DFT results

compound & symmetry & system & method & remark & substitution energy [eV] \\
\hline
kesterite CZTS & - & substitutional Sc impurity at the Zn site, 1 in 4 & GGA-PBEsol & - & -1.6 \\
V5MoSi2 (vanadium molybdenum silicide) & P-4m2 & substitutional Ti impurity at the vanadium site (site 1 of 2), 1 in 20 & r2SCAN meta-GGA & - & 0.3 \\
Heusler MnCo2Si & Fm-3m & Ir substituting for Mn, 1 in 8 & r2SCAN meta-GGA & doubtful: it includes the strain energy of another functional's geometry & 2.0 \\